Simulation summary

compound; space group; functional; spin polarization at EF [%]
LaY2ZrO; P4/mmm; r²SCAN; -9
UNi₂Tl₂S₄; C2/m, No. 12; r²SCAN; -94
4H-NbSe₂; P6̄m2, No. 187; r2SCAN+rVV10; -45
Cu₃Rh₄; I4/mmm, No. 139; r²SCAN; 6
ZrLaOSe₂; C2/m, No. 12; r²SCAN; -4
AgPt₆Pd₅; Immm, No. 71; r²SCAN; -7
Zn₄PdNi₃; R3̄m, No. 166; r²SCAN; -12